With DFT-r2SCAN, we obtain for Fr$_{2}$NaYbF$_{6}$ in #225 a F-site V$_{zz}$ of 2.32 ×10²¹ V/m² and an electric field gradient asymmetry η at the fluorine nucleus of 0.09.